{"compound": "Si13C", "space_group": "Imm2", "method": "MEAM (force field)", "volume of the conventional unit cell (Z = 2) [Å³]": 520.7}